At the DFT-PBEsol level, HfAlCN [P3m1] shows a lowest zone-center optical phonon frequency (negative if imaginary) of 88.91 cm^-1.